Calculated properties

[r2SCAN+rVV10 and r2SCAN] ZnIn4P4S (space group R3m): largest longitudinal component of the piezoelectric stress tensor in any direction = 0.09 C m⁻², highest longitudinal piezoelectric charge constant d = 0.8 pC/N, largest shear piezoelectric strain coefficient = 0.9 pC/N, abs(d_h) = 0.6 pC/N, longitudinal piezoelectric g constant maximised over direction = 7.4 mV m/N, maximum thickness-mode electromechanical coupling coefficient k_t² = 0.1 %
[r2SCAN+rVV10 and r2SCAN] Sr2GeSe2S2 (space group Ama2, no. 40): largest longitudinal component of the piezoelectric stress tensor in any direction = 0.51 C m⁻², highest longitudinal piezoelectric charge constant d = 10.4 pC/N, largest shear piezoelectric strain coefficient = 21.5 pC/N, abs(d_h) = 3.4 pC/N, longitudinal piezoelectric g constant maximised over direction = 98.2 mV m/N, maximum thickness-mode electromechanical coupling coefficient k_t² = 3.5 %
[r2SCAN meta-GGA] LBO (LBO) (space group Pna2_1, no. 33): largest longitudinal component of the piezoelectric stress tensor in any direction = 0.44 C m⁻², highest longitudinal piezoelectric charge constant d = 3.6 pC/N, largest shear piezoelectric strain coefficient = 7.8 pC/N, abs(d_h) = 1.9 pC/N, longitudinal piezoelectric g constant maximised over direction = 63.6 mV m/N, maximum thickness-mode electromechanical coupling coefficient k_t² = 2.0 %
[r2SCAN meta-GGA] Zn2YLaAs2O2 (space group P4mm, no. 99): largest longitudinal component of the piezoelectric stress tensor in any direction = 0.90 C m⁻², highest longitudinal piezoelectric charge constant d = 22.8 pC/N, largest shear piezoelectric strain coefficient = 58.0 pC/N, abs(d_h) = 2.3 pC/N, longitudinal piezoelectric g constant maximised over direction = 89.7 mV m/N, maximum thickness-mode electromechanical coupling coefficient k_t² = 3.1 %
[r2SCAN meta-GGA] ZnMgS2 (space group I-42d, no. 122): largest longitudinal component of the piezoelectric stress tensor in any direction = 0.27 C m⁻², highest longitudinal piezoelectric charge constant d = 3.5 pC/N, largest shear piezoelectric strain coefficient = 6.8 pC/N, abs(d_h) = 0.0 pC/N, longitudinal piezoelectric g constant maximised over direction = 52.2 mV m/N, maximum thickness-mode electromechanical coupling coefficient k_t² = 0.9 %
[r2SCAN meta-GGA] ZrSmF7 (space group P2_1, no. 4): largest longitudinal component of the piezoelectric stress tensor in any direction = 0.27 C m⁻², maximum thickness-mode electromechanical coupling coefficient k_t² = 0.7 %, thin-film piezo coefficient e31f (max.) = 0.12 C m⁻², largest energy harvesting figure of merit e_31,f²/ε = 0.23 GPa
[r2SCAN+rVV10 and r2SCAN] WMoTe3Se (space group P3m1): largest longitudinal component of the piezoelectric stress tensor in any direction = 0.02 C m⁻², highest longitudinal piezoelectric charge constant d = 0.2 pC/N, largest shear piezoelectric strain coefficient = 0.3 pC/N, abs(d_h) = 0.1 pC/N, longitudinal piezoelectric g constant maximised over direction = 1.4 mV m/N, maximum thickness-mode electromechanical coupling coefficient k_t² = 0.0 %